Calculated properties

crystal; space group; functional; result
Nb1 O4 Tl3; Imm2; MACE-MPA-0 (machine-learned potential); conventional cell volume (16 atoms) 385.0 Å³
MoPd7Pt; Imm2; PET-OMat-S (machine-learned potential); unit cell volume (Z = 2) 273.9 Å³
Mg6 Rh1; Cmcm; r²SCAN; unit-cell volume (Z = 4) 565.0 Å³
Ca2AuZn6; P-3m1; SevenNet-l3i5 (machine-learned potential); cell volume (9 atoms) 173.2 Å³
Cu2 Fe1 Ga1 S4; P222₁; r²SCAN; "conventional cell volume 292.5 Å³; number of formula units Z 2"
B1 VC; -; r²SCAN; unit-cell volume (8 atoms) 71.14 Å³
Mg1 Pt6 Ta1; P4/mmm; r²SCAN; "conventional cell volume 123.0 Å³; number of formula units Z 1"
Mo15 Ru1; Pm3̄m; GGA-PBEsol; "volume of the unit cell 243.6 Å³; number of atoms in the cell 16; volume per atom 15.23 Å³"
Ir1 Ni1; Pmmn; AM05; "cell volume 49.17 Å³; number of atoms in the cell 4"
La1 S1 Sb1 Zn1; R3̄m; r²SCAN; "cell volume (hexagonal axes) 647.7 Å³; number of formula units Z 6; volume per atom 26.99 Å³"
Ti5CuGa3; P63/mcm; GGA-PBEsol; unit cell volume (Z = 2) 273.1 Å³
Co2Ge2Si; P-3m1; MS2; "unit cell volume (5 atoms) 63.87 Å³; volume per atom 12.77 Å³"
RbKTl2Pb2; P4mm; r²SCAN; unit cell volume (6 atoms) 226.6 Å³
Cl6 Hf1 Pb1; P3̄1c; r²SCAN+rVV10; "volume of the conventional unit cell 480.2 Å³; number of atoms in the cell 16; volume per atom 30.01 Å³"
As1 O8 P1 Sc2; I4̄m2; GGA-PBEsol; "cell volume 262.8 Å³; number of formula units Z 2; volume per atom 10.95 Å³"
Hf1 N1 Ta2; P4/nmm; r²SCAN; "unit cell volume (8 atoms) 120.9 Å³; volume per atom 15.11 Å³"